Simulation summary

When SrNi2 (space group Fd-3m) (double counting: fixed, kelvin: 600) is calculated with PBEsol+DMFT at 600 K with a fixed double counting, the share of the density of states projected onto magnetic ions at the poorer gap edge in dynamical mean-field theory (0 if there is no gap or a wide band sets it) is 0.0 %.
When L21 Pd2TiIn is calculated with PBEsol+DMFT at 600 K with a fixed double counting, the share of the density of states projected onto magnetic ions at the poorer gap edge in dynamical mean-field theory (0 if there is no gap or a wide band sets it) is 0.0 %.
When NaCr2O4 (space group Cmcm) (double counting: following, kelvin: 600) is calculated with PBEsol+DMFT at 600 K, the share of the density of states projected onto magnetic ions at the poorer gap edge in dynamical mean-field theory (0 if there is no gap or a wide band sets it) is 0.0 % and the DMFT average long-lived local moment per Cr atom is 2.4 Bohr magnetons.
We ran PBEsol+DMFT at 600 K with a fixed double counting on ScHfFe4 (space group F-43m) (double counting: fixed, kelvin: 600) and found that its share of the density of states projected onto magnetic ions at the poorer gap edge in dynamical mean-field theory (0 if there is no gap or a wide band sets it) is 0.0 %.
We ran PBEsol+DMFT at 600 K on MnTcI6 (space group P-31m) (double counting: following, kelvin: 600) and found that its share of the density of states projected onto magnetic ions at the poorer gap edge in dynamical mean-field theory (0 if there is no gap or a wide band sets it) is 26 %.
We ran PBEsol+DMFT at 600 K with a fixed double counting on Li2VCoAs2 (space group P-4m2) (double counting: fixed, kelvin: 600) and found that its share of the density of states projected onto magnetic ions at the poorer gap edge in dynamical mean-field theory (0 if there is no gap or a wide band sets it) is 0.0 %.
We ran PBEsol+DMFT at 600 K on ordered Ba0.5Sr0.5MoO3 (space group P4/mmm) (double counting: following, kelvin: 600) and found that its share of the density of states projected onto magnetic ions at the poorer gap edge in dynamical mean-field theory (0 if there is no gap or a wide band sets it) is 0.0 %.
We ran PBEsol+DMFT at 600 K with a fixed double counting on Ti2FeCoAs2 (space group Immm) (double counting: fixed, kelvin: 600) and found that its share of the density of states projected onto magnetic ions at the poorer gap edge in dynamical mean-field theory (0 if there is no gap or a wide band sets it) is 0.0 %.
We ran PBEsol+DMFT at 600 K on corundum-type V2O3 (space group R-3c) (double counting: following, kelvin: 600) and found that its share of the density of states projected onto magnetic ions at the poorer gap edge in dynamical mean-field theory (0 if there is no gap or a wide band sets it) is 0.0 %.
When Mo2FeB2 (space group P4/mbm) (double counting: fixed, kelvin: 600) is calculated with PBEsol+DMFT at 600 K with a fixed double counting, the share of the density of states projected onto magnetic ions at the poorer gap edge in dynamical mean-field theory (0 if there is no gap or a wide band sets it) is 0.0 %.
When LaAcTi2O6 (space group R32) (double counting: following, kelvin: 600) is calculated with PBEsol+DMFT at 600 K, the share of the density of states projected onto magnetic ions at the poorer gap edge in dynamical mean-field theory (0 if there is no gap or a wide band sets it) is 0.0 %.
When TiNbO4 (space group Cmmm) (double counting: following, kelvin: 600) is calculated with PBEsol+DMFT at 600 K, the share of the density of states projected onto magnetic ions at the poorer gap edge in dynamical mean-field theory (0 if there is no gap or a wide band sets it) is 0.0 %.
We ran PBEsol+DMFT at 600 K with a fixed double counting on Cr5Ga3 (space group I4/mcm) (double counting: fixed, kelvin: 600) and found that its share of the density of states projected onto magnetic ions at the poorer gap edge in dynamical mean-field theory (0 if there is no gap or a wide band sets it) is 0.0 %.
When CoNi3Si2 (space group P-3m1) (double counting: fixed, kelvin: 600) is calculated with PBEsol+DMFT at 600 K with a fixed double counting, the share of the density of states projected onto magnetic ions at the poorer gap edge in dynamical mean-field theory (0 if there is no gap or a wide band sets it) is 0.0 %.
When MoMnP (space group Pnma) (double counting: fixed, kelvin: 600) is calculated with PBEsol+DMFT at 600 K with a fixed double counting, the share of the density of states projected onto magnetic ions at the poorer gap edge in dynamical mean-field theory (0 if there is no gap or a wide band sets it) is 0.0 % and the DMFT average long-lived local moment per Mn atom is 1.1 Bohr magnetons.
We ran PBEsol+DMFT at 600 K on Li2AgF6 (space group P42/mnm) (double counting: following, kelvin: 600) and found that its share of the density of states projected onto magnetic ions at the poorer gap edge in dynamical mean-field theory (0 if there is no gap or a wide band sets it) is 0.0 %.